Simulation summary

## MgSbS₂Br (C2/m, monoclinic)
r2SCAN+rVV10 results
hole density-of-states effective mass: 2.8 m_0
effective density of states in the valence band at 300 K: 1.2e+20 cm^-3
energy separation between the two highest valence bands: 0.07 eV

## LaBi₃O₄Br₄ (Amm2, orthorhombic)
r2SCAN+rVV10 results
hole density-of-states effective mass: 2.9 m_0
effective density of states in the valence band at 300 K: 1.2e+20 cm^-3
energy separation between the two highest valence bands: 0.06 eV

## InGa2Te3 (C2/m)
r2SCAN+rVV10 results
hole density-of-states effective mass: 1.5 m_0
effective density of states in the valence band at 300 K: 4.4e+19 cm^-3
energy separation between the two highest valence bands: 0.10 eV

## TlBrCl₄ (C2/c, monoclinic)
r2SCAN+rVV10 results
hole density-of-states effective mass: 7.0 m_0
effective density of states in the valence band at 300 K: 4.6e+20 cm^-3
energy separation between the two highest valence bands: 0.00 eV

## magnesium hexafluoroantimonate (C2, monoclinic)
r2SCAN+rVV10 results
hole density-of-states effective mass: 17 m_0
effective density of states in the valence band at 300 K: 1.8e+21 cm^-3
energy separation between the two highest valence bands: 0.00 eV

## Al2Te5 (Cmc21)
r2SCAN+rVV10 results
hole density-of-states effective mass: 3.5 m_0
effective density of states in the valence band at 300 K: 1.7e+20 cm^-3
energy separation between the two highest valence bands: 0.00 eV

## In(TeO₃)Cl (P2₁/c, monoclinic)
r2SCAN+rVV10 results
hole density-of-states effective mass: 5.3 m_0
effective density of states in the valence band at 300 K: 3e+20 cm^-3
energy separation between the two highest valence bands: 0.02 eV

## ThS₂Cl₂ (C2/m, monoclinic)
r2SCAN+rVV10 results
hole density-of-states effective mass: 9.4 m_0
effective density of states in the valence band at 300 K: 7.2e+20 cm^-3
energy separation between the two highest valence bands: 0.53 eV

## ScPSe₂S₂ (P1̄, triclinic)
r2SCAN+rVV10 results
hole density-of-states effective mass: 2.2 m_0
effective density of states in the valence band at 300 K: 8.4e+19 cm^-3
energy separation between the two highest valence bands: 0.03 eV

## Pd(NO3)2 (P21/c)
r2SCAN+rVV10 results
hole density-of-states effective mass: 8.6 m_0
effective density of states in the valence band at 300 K: 6.4e+20 cm^-3
energy separation between the two highest valence bands: 0.15 eV

## Co₅CrO₁₂ (cobalt chromium oxide) (P1̄, triclinic)
r2SCAN+U+rVV10 results
hole density-of-states effective mass: 7.3 m_0
effective density of states in the valence band at 300 K: 5e+20 cm^-3
separation of the two highest valence bands in the VBM spin channel: 0.11 eV

## PdCl₅ (palladium chloride) (P1̄, triclinic)
r2SCAN+rVV10 results
hole density-of-states effective mass: 2.2 m_0
effective density of states in the valence band at 300 K: 8.4e+19 cm^-3
separation of the two highest valence bands in the VBM spin channel: 0.50 eV

## CaCl2·2H2O (Pbcn)
r2SCAN+rVV10 results
hole density-of-states effective mass: 10 m_0
effective density of states in the valence band at 300 K: 8.3e+20 cm^-3
energy separation between the two highest valence bands: 0.00 eV

## phthalimide potassium salt (P2₁/c, monoclinic)
r2SCAN+rVV10 results
hole density-of-states effective mass: 7.0 m_0
effective density of states in the valence band at 300 K: 4.6e+20 cm^-3
energy separation between the two highest valence bands: 0.00 eV

## tin(II) phenylphosphonate (Cc, monoclinic)
r2SCAN+rVV10 results
hole density-of-states effective mass: 10 m_0
effective density of states in the valence band at 300 K: 7.9e+20 cm^-3
energy separation between the two highest valence bands: 0.00 eV

## AgUCl6 (C2/m)
r2SCAN+rVV10 results
hole density-of-states effective mass: 3.3 m_0
effective density of states in the valence band at 300 K: 1.5e+20 cm^-3
separation of the two highest valence bands in the VBM spin channel: 0.16 eV